Calculated properties

[r2SCAN+rVV10] TaSbN2 (space group R-3m): net moment per formula unit = 0.00 μB
[r2SCAN+D4] MoTe6O6F30 (space group P-1): total spin moment per formula unit = 0.00 μB
[r2SCAN+rVV10] SnVO3F (space group Pca2_1) (remark: the magnetic order is undecided): total spin moment = 2.00 μB/formula unit
[HSEsol] scandium aluminate (space group R3c): total spin moment = 0.00 μB/formula unit
[r2SCAN] intermetallic SrRhPdHg (space group R3m): net moment = 0.00 μB/formula unit
[r2SCAN] nickel oxide Ni6O5 (space group P4/mmm): magnetic moment = 0.00 μB/formula unit
[revTPSS] chromium(II) chloride (space group Pnn2): magnetic moment = 0.00 μB/formula unit
[HSE06] potassium copper tantalum selenide K2CuTaSe4 (space group P-42m): net moment = 0.00 μB/formula unit